{"compound": "C12H10MnN2O6", "space_group": "C2/c", "method": "r²SCAN+rVV10", "first-order pressure coefficient of the electronic gap [meV/GPa]": -78.5, "theoretical derivative of the band gap with respect to ln V [eV]": 1.59, "theoretical logarithmic volume derivative of the minimum direct bandgap [eV]": 1.59, "slope of ln(magnetic moment) vs. ln(volume)": 0.01, "inverse volume compressibility [GPa]": 20.3}
{"compound": "NiC8H12S4", "space_group": "P-1", "method": "r²SCAN+rVV10", "first-order pressure coefficient of the electronic gap [meV/GPa]": -136, "theoretical derivative of the band gap with respect to ln V [eV]": 1.55, "theoretical logarithmic volume derivative of the minimum direct bandgap [eV]": 1.55, "inverse volume compressibility [GPa]": 11.4}
{"compound": "Y3NbO7", "space_group": "C222_1", "method": "r2SCAN", "first-order pressure coefficient of the electronic gap [meV/GPa]": -2.0, "theoretical derivative of the band gap with respect to ln V [eV]": 0.28, "inverse volume compressibility [GPa]": 141}
{"compound": "KCu3P3O8F6", "space_group": "C2/c", "method": "r2SCAN", "first-order pressure coefficient of the electronic gap [meV/GPa]": 13.7, "theoretical derivative of the band gap with respect to ln V [eV]": -0.42, "theoretical logarithmic volume derivative of the minimum direct bandgap [eV]": -0.35, "slope of ln(magnetic moment) vs. ln(volume)": 0.09, "inverse volume compressibility [GPa]": 30.8}